DFT results

Q: What does DFT-r2SCAN give for MgPd<sub>5</sub>Ga [No. 123]?
A: The average volume of magnesium atoms by Bader partitioning is 5.5 Å³, the average volume of palladium atoms by Bader partitioning is 18.8 Å³ and the average volume of gallium atoms by Bader partitioning is 11.2 Å³.

Q: What does DFT-r2SCAN give for Ag4ZnIn2 [C2/m]?
A: The average volume of silver atoms by Bader partitioning is 19.0 Å³, the average volume of zinc atoms by Bader partitioning is 15.2 Å³ and the average volume of indium atoms by Bader partitioning is 21.6 Å³.

Q: What does DFT-r2SCAN give for Ca<sub>5</sub>Ti<sub>2</sub>N<sub>6</sub> [No. 2]?
A: The average volume of calcium atoms by Bader partitioning is 13.1 Å³, the average volume of titanium atoms by Bader partitioning is 8.9 Å³ and the average volume of nitrogen atoms by Bader partitioning is 18.6 Å³.

Q: What does r2SCAN+rVV10 give for C<sub>15</sub>H<sub>10</sub>F<sub>5</sub>NO [No. 9]?
A: The average volume of carbon atoms by Bader partitioning is 8.9 Å³, the average volume of hydrogen atoms by Bader partitioning is 6.4 Å³, the average volume of oxygen atoms by Bader partitioning is 17.9 Å³, the average volume of nitrogen atoms by Bader partitioning is 13.1 Å³ and the average volume of fluorine atoms by Bader partitioning is 15.8 Å³.

Task: estimate the DFT-r2SCAN result for Sr<sub>4</sub>Ag<sub>2</sub>Zn [No. 166].
Answer: average volume of strontium atoms by Bader partitioning 24.8 Å³, average volume of silver atoms by Bader partitioning 50.5 Å³ and average volume of zinc atoms by Bader partitioning 36.2 Å³

Task: estimate the DFT-r2SCAN result for FeRuRh<sub>2</sub>Ir<sub>4</sub> [No. 123].
Answer: average volume of iron atoms by Bader partitioning 9.3 Å³, average volume of ruthenium atoms by Bader partitioning 13.4 Å³, average volume of rhodium atoms by Bader partitioning 13.0 Å³ and average volume of iridium atoms by Bader partitioning 15.4 Å³

Task: estimate the r2SCAN+rVV10 result for Y6InSe3 [P21/m].
Answer: average volume of yttrium atoms by Bader partitioning 21.6 Å³, average volume of indium atoms by Bader partitioning 42.2 Å³ and average volume of selenium atoms by Bader partitioning 32.2 Å³

Task: estimate the r2SCAN+rVV10 result for Rb<sub>2</sub>NaTlAs<sub>2</sub> [No. 72].
Answer: average volume of rubidium atoms by Bader partitioning 31.4 Å³, average volume of sodium atoms by Bader partitioning 10.2 Å³, average volume of thallium atoms by Bader partitioning 26.4 Å³ and average volume of arsenic atoms by Bader partitioning 44.3 Å³